First-principles data

BaPt₂O₄ (space group Pnma, no. 62), temperature: 300 by Boltzmann equation in PBEsol -> average phonon thermal conductivity at 300 K from Boltzmann transport with the PBEsol functional 9.76 W/m·K, lowest directional κL at 300 K from the PBEsol phonon Boltzmann transport equation 3.27 W/m·K, max/min anisotropy ratio of κ_lat at 300 K from Boltzmann transport calculations using the PBEsol functional 5.77, average phonon linewidth-to-frequency ratio at 300 K from the Boltzmann transport equation with PBEsol 0.8 %, coherence fraction κC/κL at 300 K (PBEsol, BTE) 3 %